Formula & Symmetry & Case & Functional & Remark & Result \\
\hline
LaNa$_{2}$SbSe$_{4}$ & P2/m & - & r²SCAN-L & doubtful & average electron effective mass 0.33 m_e \\
Sc4CoRhCu2 & R-3m & - & r2SCAN & - & cell volume per atom 16.6 Å^3/atom \\
Al$_{2}$Ge$_{2}$O$_{7}$ & C2/c & neutral germanium vacancy, Ge-rich & r2SCAN & - & change in total magnetic moment 0.0 μ_B \\
SnRhBa & P2$_{1}$/c & - & r2SCAN & - & average Bader volume of Ba 29.0 Å^3; average Bader volume of Rh 27.1 Å^3; average Bader volume of Sn 31.8 Å^3 \\
ZnSrSbI & R$\bar{3}$m & - & r²SCAN+rVV10 & - & density of states at the Fermi level with spin-orbit coupling 0.004 per eV per atom \\
Ga$_{3}$ZnAg$_{4}$La$_{2}$ & P$\bar{4}$m2 & - & r2SCAN & - & 400–700 nm absorption cross section per volume of a sphere in water in the small-particle limit 27 μm²/μm³; 700–1350 nm absorption cross section per volume of a sphere in water in the small-particle limit 5.3 μm²/μm³ \\
Ga$_{2}$HgCsI$_{8}$ & P$\bar{3}$ & - & r²SCAN+rVV10 shifted to the HSE06 gap & - & refractive index perpendicular to the c axis at 589 nm 2.77; real part of the refractive index for E ∥ c at 589 nm 2.49 \\
EuPt2H6 & P4/mmm & - & HSE06 & - & calculated E$_{g}$ 0.00 eV \\
CdSrAsF & P4/nmm & - & r2SCAN & - & cell volume per atom 21.2 Å^3/atom \\
PdNi$_{5}$Ti$_{2}$ & I4/mmm & - & EAM (force field) & - & isotropic shear modulus μ (Hill approximation) 42.03 GPa; Hill-averaged Young's modulus 113.4 GPa; largest normal-mode wavenumber at the simulation cell's Brillouin-zone center 327.5 cm-1; excess enthalpy over a mechanical mixture of Pm$\bar{3}$m TiNi$_{3}$ and Pm$\bar{3}$m TiPd$_{3}$ 33.19 meV per atom; Hill-averaged Poisson ratio 0.349; isotropic aggregate V$_{P}$ 4.797 km s⁻¹ \\
Sr2Ir3Ga9 & C2/c & - & r2SCAN & - & N_4d(E$_{F}$) of Sr in states/(eV·Sr atom) 0.41; N_5d(E$_{F}$) of Ir in states/(eV·Ir atom) 0.38; N_4s(E$_{F}$) of Ga in states/(eV·Ga atom) 0.035; N_4p(E$_{F}$) of Ga in states/(eV·Ga atom) 0.24 \\
tetragonal AgAlS$_{2}$(110) covered by tetragonal AgGaS$_{2}$(110), lattice match 2 & - & - & r²SCAN+rVV10 with HSE06 band edges & not checked against measurements & ΔE$_{v}$ (film relative to the substrate) 0.35 eV; ΔE$_{c}$ (film relative to the substrate) -0.57 eV \\
double perovskite Ti$_{2}$MnCaO$_{6}$ & P4$_{2}$mc & - & r²SCAN+U & - & largest sphere-integrated spin magnetisation 4.21 μ_B; mean spin splitting ⟨ΔE$_{s}$⟩ of the filled bands (topmost 1 eV) 0.031 eV; average spin splitting within 1 eV above the conduction band minimum 0.009 eV; E(best non-AM order) − E(best AM order) 1.9 meV per magnetic atom \\
NiPtS4 & P2/m & at 300 K & r²SCAN+rVV10 & - & cubic force at classical thermal amplitudes (% of harmonic) 14; percent 4-phonon contribution to τ⁻¹ of heat-carrying phonons 5; percent of lattice heat conduction due to interband phonon tunneling 0.00 \\
NpLa$_{3}$Rb$_{3}$S$_{8}$ & R$\bar{3}$m & - & HSE06 & - & calculated E$_{g}$ 2.93 eV \\
PtPd$_{4}$Sc$_{5}$ & P4/mmm & - & r2SCAN & - & N_3d(E$_{F}$) of Sc in states/(eV·Sc atom) 0.63; N_4d(E$_{F}$) of Pd in states/(eV·Pd atom) 0.19; N_5d(E$_{F}$) of Pt in states/(eV·Pt atom) 0.22 \\
Y$_{2}$Ba$_{3}$Si$_{3}$O$_{12}$ & Ia$\bar{3}$d & - & HSE06 & - & calculated E$_{g}$ 4.32 eV \\
CuGaSeTe & I212121 & +2.4% biaxial strain in the (100) plane & LDA & - & strain-induced change in total energy 6.670 meV per atom; average of the two in-plane principal stresses (tension taken as positive) 1.836 GPa \\
InBa$_{2}$O$_{3}$F & P4/nmm & p-type carriers & r²SCAN+SOC & - & thermoelectric power at 600 K and a carrier density of 1e+18 cm⁻³ 617 μV/K; thermoelectric power at 600 K and a carrier density of 1e+19 cm⁻³ 419 μV/K; thermoelectric power at 600 K and a carrier density of 1e+20 cm⁻³ 221 μV/K; thermoelectric power at 600 K and a carrier density of 1e+21 cm⁻³ 54 μV/K \\
Mo$_{3}$Bi$_{10}$O$_{24}$ & C2 & small hole polaron & r2SCAN & - & self-trapping energy 0.48 eV; trap level above the valence band edge 1.15 eV; lattice deformation energy 0.67 eV \\
La3P2Se & P-3m1 & - & r²SCAN+rVV10 & - & modulus of rigidity (G) 45.1 GPa; elastic modulus (E) 113 GPa; Poisson coefficient 0.25; crystal density 5.55 g/cm^3; K 77.0 GPa; Ranganathan–Ostoja-Starzewski anisotropy index 1.0 \\
In$_{5}$CuPtBa & Imm2 & - & r2SCAN & metallic, and in good metals electrons carry most of the heat & B/G 1.95; longitudinal sound velocity 3.53 km s⁻¹; shear sound velocity 1.95 km s⁻¹; mean acoustic wave velocity 2.17 km s⁻¹; θ$_{D}$ 224 K; κ$_{min}$ 0.50 W/(m·K) \\
NiO2 & I41/amd & - & r²SCAN+U & - & bulk modulus B 126 GPa \\
Nb$_{8}$Ta & I4/mmm & - & r2SCAN & - & crystal density 9.46 g/cm^3; energy relative to competing phases 0 meV per atom; E$_{coh}$ per atom 6.57 eV per atom; DOS at E$_{F}$ 1.38 per eV per atom \\
Al$_{3}$GaN$_{2}$Sb$_{2}$ & Cmm2 & - & LDA & - & min. optical phonon freq. at Γ (imag. as negative) -84.81 cm-1 \\
DyPaSe4 & C2/m & - & r²SCAN+rVV10 & 4f levels left out & ΔE$_{hull}$ 24 meV per atom; crystal density 6.54 g/cm^3 \\
Ga$_{3}$InN$_{4}$ & Pmm2 & at 4 GPa & r2SCAN & - & unit-cell parameter a 3.237 Å; b-axis length 6.520 Å; unit-cell parameter c 4.597 Å; crystal density 6.504 g/cm^3; mean NN distance 1.961 Å; d$_{min}$(Ga–first shell) 1.931 Å \\
Ag2UV2Se6 & C2/m & - & r2SCAN & - & cell volume per atom 23.1 Å^3/atom \\
C$_{10}$H$_{10}$N$_{2}$O$_{8}$ & P$\bar{1}$ & - & r²SCAN+rVV10 & - & average electron effective mass 5.90 m_e \\
Ni$_{4}$Rh$_{5}$ & I4/mmm & - & PET-OMat-S (machine-learned potential) & - & cell volume per atom 12.7 Å^3/atom \\
CdPt$_{5}$P & P4/mmm & - & r2SCAN & - & plasma energy ħω_p 4.37 eV; rms Fermi velocity ⟨v_F²⟩^(1/2) 5.32 ×10⁵ m/s; product of resistivity and mean free path 15.6 ×10⁻¹⁶ Ω m²; minimum plasma frequency 4.24 eV; maximum Drude plasma frequency 4.44 eV; resistivity × MFP along the best axis 15.6 ×10⁻¹⁶ Ω m² \\
cubic rubidium nickel trifluoride & Pm$\bar{3}$m & - & r²SCAN+U & - & specific heat at constant volume at 298 K 0.553 J/g·K \\